Simulation summary

r²SCAN+rVV10 run on Ag2Hg2I3 in C2/m finished: reflection dip wavelength λ_dip = 390 nm, reflectance at the local minimum of the reflection spectrum = 20 %
r2SCAN meta-GGA run on Mg3Zn2In in Cmmm finished: reflection dip wavelength λ_dip = 560 nm, reflectance at the local minimum of the reflection spectrum = 70 %
r²SCAN+rVV10 run on Sc4Te4Se in C2/m finished: reflection dip wavelength λ_dip = 440 nm, reflectance at the local minimum of the reflection spectrum = 30 %
r2SCAN meta-GGA run on Sc3Pd12Sb in P4/mmm finished: reflection dip wavelength λ_dip = 690 nm, reflectance at the local minimum of the reflection spectrum = 51 %
r2SCAN meta-GGA run on Ti3PtC in R-3c finished: reflection dip wavelength λ_dip = 640 nm, reflectance at the local minimum of the reflection spectrum = 42 %
r²SCAN+rVV10 run on Ag3TiSe4 in P-43m finished: reflection dip wavelength λ_dip = 440 nm, reflectance at the local minimum of the reflection spectrum = 24 %
r2SCAN meta-GGA run on Y3RhAu2In3 in P-62m finished: reflection dip wavelength λ_dip = 440 nm, reflectance at the local minimum of the reflection spectrum = 41 %
r²SCAN+rVV10 run on PdZr2Se6 in C2/m finished: reflection dip wavelength λ_dip = 700 nm, reflectance at the local minimum of the reflection spectrum = 31 %
r2SCAN meta-GGA run on CaPt2Al2 in I4/mmm finished: reflection dip wavelength λ_dip = 390 nm, reflectance at the local minimum of the reflection spectrum = 35 %
r2SCAN meta-GGA run on Ti2NiAl in I4/mmm finished: reflection dip wavelength λ_dip = 600 nm, reflectance at the local minimum of the reflection spectrum = 48 %
r2SCAN meta-GGA run on Ba2SrYO4 in P2/m finished: reflection dip wavelength λ_dip = 480 nm, reflectance at the local minimum of the reflection spectrum = 4 %
r2SCAN meta-GGA run on YIrAl in Pnma finished: reflection dip wavelength λ_dip = 560 nm, reflectance at the local minimum of the reflection spectrum = 47 %